Simulation summary

r2SCAN, quasi-harmonic to first order, at constant pressure, with the electrons' part, if any gives calcite-type AlBO$_3$ a C$_P$ (r²SCAN, T = 300 K) of 70.0 J/(mol K).
PBEsol+DMFT predicts that In$_4$Ni$_4$Bi$_3$Sb (space group P$\bar{4}$3m, #215) has a Sommerfeld coefficient γ of 11.02 mJ/(mol K²).
DFT (r2SCAN) gives SrYRu$_2$Si$_2$ (space group P4mm, #99) a convex hull distance ΔE$_{hull}$ of 87 meV per atom, a cohesive energy of 5.36 eV/atom, a DOS at the Fermi level of 0.64 per eV per atom, a band value of the electronic specific heat coefficient of 9.00 mJ/(mol K²) and a D$_{calc}$ of 5.60 g/cm3.
PBEsol+DMFT predicts that CuCo$_5$Ge$_3$ (space group P6$_3$/mcm, #193) has a Sommerfeld coefficient γ of 42.165 mJ/(mol K²).
r2SCAN+DMFT at 600 K with a fixed double counting predicts that HfNbInC (space group P$\bar{3}$m1, #164) has a spectral weight on magnetic ions normalised to the total at the poorer edge of the DMFT energy gap, assigned 0 if there is no gap or a broad band sets it of 0.00 % and an electronic heat capacity coefficient by DMFT of 2.496 mJ/(mol K²).
PBEsol+DMFT gives CrB$_4$ (space group Immm, #71) (-1.6% biaxial strain parallel to (001)) a Sommerfeld coefficient γ of 1.045 mJ/(mol K²).
DFT (r2SCAN) gives Sc$_2$ZrNi$_4$Ge$_4$ (space group Immm, #71) a convex hull distance ΔE$_{hull}$ of 2 meV per atom, a cohesive energy of 5.11 eV/atom, a DOS at the Fermi level of 0.57 per eV per atom, a band value of the electronic specific heat coefficient of 14.6 mJ/(mol K²) and a D$_{calc}$ of 7.16 g/cm3.
r2SCAN, harmonic, at constant volume gives Mg3HgTe4 (space group P-43m) an isochoric heat capacity at 298 K from r2SCAN harmonic lattice dynamics of 189.6 J/(mol K).
DFT (r2SCAN) predicts that Sr$_2$CuAu$_3$Ga$_4$ (space group P$\bar{4}$m2, #115) has a convex hull distance ΔE$_{hull}$ of 17 meV per atom, a cohesive energy of 3.47 eV/atom, a DOS at the Fermi level of 0.43 per eV per atom, a band value of the electronic specific heat coefficient of 10.1 mJ/(mol K²), a D$_{calc}$ of 8.85 g/cm3 and a SOC-corrected formation energy of -0.580 eV/atom.
DFT (r2SCAN) predicts that RhZn$_2$Ga (space group P2$_1$/m, #11) has a convex hull distance ΔE$_{hull}$ of 48 meV per atom, a cohesive energy of 3.18 eV/atom, a DOS at the Fermi level of 0.36 per eV per atom, a band value of the electronic specific heat coefficient of 3.44 mJ/(mol K²) and a D$_{calc}$ of 8.99 g/cm3.
DFT (r2SCAN) gives Ca2Co (space group I4/mmm) a convex hull distance ΔE$_{hull}$ of 260 meV per atom, a cohesive energy of 2.70 eV/atom, a DOS at the Fermi level of 0.66 per eV per atom, a band value of the electronic specific heat coefficient of 4.62 mJ/(mol K²) and a D$_{calc}$ of 2.75 g/cm3.
DFT (r2SCAN) gives Ti6MoFe5 (space group Immm) a convex hull distance ΔE$_{hull}$ of 52 meV per atom, a cohesive energy of 4.91 eV/atom, a DOS at the Fermi level of 0.56 per eV per atom, a band value of the electronic specific heat coefficient of 15.8 mJ/(mol K²) and a D$_{calc}$ of 6.71 g/cm3.